First-principles data

formula, space group, case, method, lattice strain Δd/d0 of the (001) planes [%]
In₂Ga₂AlAs₅, No. 119, -1.6% (001) biaxial strain, HSE, 1.503
TiCo4Ge3, I4/mmm, -2.4% biaxial strain in the (001) plane, GGA-PBEsol, 4.788
LaNiCuSi₂, No. 129, +1.5% (001) biaxial strain, r²SCAN, -1.352
LaMnNP, No. 129, -1.5% (001) biaxial strain, GGA-PBEsol, 1.155